First-principles data

HSEsol predicts that AlNbN2 (P63/mmc) has a magnetic moment of 0.0 μB per atom.
r²SCAN gives Sc2FeZn (P4/mmm) an electrons per atom (filled shells, Sc 3d) of 2.1, a band centre from the Fermi level (filled shells, Sc 3d) of -1.47 eV, an electrons per atom (filled shells, Fe 3d) of 6.8, a band centre from the Fermi level (filled shells, Fe 3d) of -2.10 eV, an electrons per atom (filled shells, Zn 3d) of 9.9 and a band centre from the Fermi level (filled shells, Zn 3d) of -7.22 eV.
r²SCAN+U gives Na3Cu2IrO6 (C2/m) a mean Bader basin volume (Na) of 7.6 Å³, a mean Bader basin volume (Cu) of 9.7 Å³, a mean Bader basin volume (Ir) of 11.6 Å³ and a mean Bader basin volume (O) of 12.8 Å³.
r²SCAN+rVV10 predicts that Rb2NaPBr6 (Fm-3m) has an energy above hull of 55 meV/atom, a cohesive energy of 2.79 eV/atom and a density of 3.76 g/cm³.
B3LYP gives BaEr2CuO5 (Pnma) (remark: 4f moments left out) a spin moment of Cu of 0.67 μB.
r²SCAN gives Ni3Ir2Zn2 (C2/m) an elastic constant (C44) of 99.5 GPa, an elastic constant (C55) of 62.7 GPa, an elastic constant (C66) of 124 GPa, an elastic constant (C15) of -40.1 GPa, an elastic constant (C25) of 0.1 GPa and an elastic constant (C35) of 32.5 GPa.
r²SCAN+rVV10 gives SbAsO4 (P21/m) a gap slope with pressure of 5.6 meV/GPa, a calculated gap slope with log volume of -0.18 eV, a calculated least direct gap slope with log volume of 0.34 eV and a hydrostatic bulk modulus of 32.5 GPa.
MACE-MPA-0 (machine-learned potential) predicts that SO2 (Aea2) (remark: doubtful: it includes the strain energy of another functional's geometry) has a formation energy of -1.2 eV per atom.